Formula	Symmetry	Functional	Result
InTl3Rb2Cl6	C2/m	r²SCAN+rVV10	absolute value of the nuclear quadrupole coupling constant of indium 14.9 MHz; highest nuclear quadrupole resonance frequency of indium 2.47 MHz
InMg4	I4/m	DFT-r2SCAN	absolute value of the nuclear quadrupole coupling constant of indium 46.8 MHz; highest nuclear quadrupole resonance frequency of indium 7.80 MHz
Bi2InKCs2	Ibam	r²SCAN+rVV10	absolute value of the nuclear quadrupole coupling constant of potassium 2.96 MHz; highest nuclear quadrupole resonance frequency of potassium 1.60 MHz; main component V_zz of the EFG tensor at In 1.28 ×10²¹ V/m²; quadrupole asymmetry parameter for indium 0.51; absolute value of the nuclear quadrupole coupling constant of indium 23.8 MHz; highest nuclear quadrupole resonance frequency of indium 3.89 MHz
NbHfSi2P2	P4mm	DFT-r2SCAN	absolute value of the nuclear quadrupole coupling constant of niobium 30.9 MHz; highest nuclear quadrupole resonance frequency of niobium 5.15 MHz; main component V_zz of the EFG tensor at Si -4.28 ×10²¹ V/m²; quadrupole asymmetry parameter for silicon 0.01
AlIrBa	Pnma	DFT-r2SCAN	absolute value of the nuclear quadrupole coupling constant of aluminum 12.1 MHz; highest nuclear quadrupole resonance frequency of aluminum 3.62 MHz
Sn3Ag4MgLa2	P-4m2	DFT-r2SCAN	absolute value of the nuclear quadrupole coupling constant of magnesium 2.35 MHz; highest nuclear quadrupole resonance frequency of magnesium 0.704 MHz
ordered Hg0.5Zn0.5O	I-42d	DFT-r2SCAN	absolute value of the nuclear quadrupole coupling constant of oxygen 1.14 MHz; highest nuclear quadrupole resonance frequency of oxygen 0.340 MHz
NiSc2Ge	P21/m	DFT-r2SCAN	absolute value of the nuclear quadrupole coupling constant of germanium 25.9 MHz; highest nuclear quadrupole resonance frequency of germanium 4.25 MHz
C18H17NO3S	P-1	r²SCAN+rVV10	absolute value of the nuclear quadrupole coupling constant of sulfur 40.1 MHz; highest nuclear quadrupole resonance frequency of sulfur 21.5 MHz
GaPd2CaSi	P4/nmm	DFT-r2SCAN	absolute value of the nuclear quadrupole coupling constant of gallium 14.1 MHz; highest nuclear quadrupole resonance frequency of gallium 7.03 MHz; main component V_zz of the EFG tensor at Si -0.86 ×10²¹ V/m²; quadrupole asymmetry parameter for silicon 0.00
Ta2InSe4	Imm2	r²SCAN+rVV10	absolute value of the nuclear quadrupole coupling constant of tantalum 793 MHz; highest nuclear quadrupole resonance frequency of tantalum 170 MHz
BaCuZn2	R3m	DFT-r2SCAN	absolute value of the nuclear quadrupole coupling constant of copper 31.6 MHz; highest nuclear quadrupole resonance frequency of copper 15.8 MHz
C15H10BrFO3S	P-1	r²SCAN+rVV10	absolute value of the nuclear quadrupole coupling constant of bromine 556 MHz; highest nuclear quadrupole resonance frequency of bromine 278 MHz; main component V_zz of the EFG tensor at F 27.3 ×10²¹ V/m²; quadrupole asymmetry parameter for fluorine 0.22
CoCuK2F6	P4/mmm	r²SCAN+U	absolute value of the nuclear quadrupole coupling constant of copper 57.2 MHz; highest nuclear quadrupole resonance frequency of copper 28.6 MHz; main component V_zz of the EFG tensor at Co 9.42 ×10²¹ V/m²; quadrupole asymmetry parameter for cobalt 0.04; absolute value of the nuclear quadrupole coupling constant of cobalt 95.7 MHz; highest nuclear quadrupole resonance frequency of cobalt 20.5 MHz
C12H10CoN2O6	C2/c	r²SCAN+rVV10	absolute value of the nuclear quadrupole coupling constant of cobalt 111 MHz; highest nuclear quadrupole resonance frequency of cobalt 22.8 MHz
AlMnMgS4	Imma	DFT-r2SCAN	absolute value of the nuclear quadrupole coupling constant of manganese 13.4 MHz; highest nuclear quadrupole resonance frequency of manganese 3.91 MHz; main component V_zz of the EFG tensor at Al -0.97 ×10²¹ V/m²; quadrupole asymmetry parameter for aluminum 0.41; absolute value of the nuclear quadrupole coupling constant of aluminum 3.43 MHz; highest nuclear quadrupole resonance frequency of aluminum 0.999 MHz
GaAlSe2	I4/mcm	DFT-r2SCAN	absolute value of the nuclear quadrupole coupling constant of aluminum 2.25 MHz; highest nuclear quadrupole resonance frequency of aluminum 0.674 MHz; main component V_zz of the EFG tensor at Se 6.34 ×10²¹ V/m²; quadrupole asymmetry parameter for selenium 0.93
Sr2CaS3	P-3m1	r²SCAN+rVV10	absolute value of the nuclear quadrupole coupling constant of calcium 0.497 MHz; highest nuclear quadrupole resonance frequency of calcium 0.106 MHz
SnTa4C2As	P-6m2	DFT-r2SCAN	absolute value of the nuclear quadrupole coupling constant of arsenic 6.67 MHz; highest nuclear quadrupole resonance frequency of arsenic 3.33 MHz
ZrPu2Rb2Te6	C2/m	r²SCAN+rVV10	absolute value of the nuclear quadrupole coupling constant of zirconium 5.26 MHz; highest nuclear quadrupole resonance frequency of zirconium 1.41 MHz
SrNbGe3	P63/mmc	DFT-r2SCAN	absolute value of the nuclear quadrupole coupling constant of niobium 48.8 MHz; highest nuclear quadrupole resonance frequency of niobium 8.13 MHz; main component V_zz of the EFG tensor at Ge 3.91 ×10²¹ V/m²; quadrupole asymmetry parameter for germanium 0.45; absolute value of the nuclear quadrupole coupling constant of germanium 18.5 MHz; highest nuclear quadrupole resonance frequency of germanium 3.04 MHz
ZnAu3Ti	C2/m	DFT-r2SCAN	absolute value of the nuclear quadrupole coupling constant of zinc 5.91 MHz; highest nuclear quadrupole resonance frequency of zinc 1.75 MHz
TaMnSe4	P2/m	r²SCAN+rVV10	absolute value of the nuclear quadrupole coupling constant of tantalum 1131 MHz; highest nuclear quadrupole resonance frequency of tantalum 235 MHz
Sc2MgZn	P4/mmm	DFT-r2SCAN	absolute value of the nuclear quadrupole coupling constant of magnesium 0.524 MHz; highest nuclear quadrupole resonance frequency of magnesium 0.157 MHz; main component V_zz of the EFG tensor at Zn 0.00 ×10²¹ V/m²